DFT results

* Li2HfF6 [#162]: r2SCAN meta-GGA conventional cell volume 97.65 Å³, number of formula units Z 1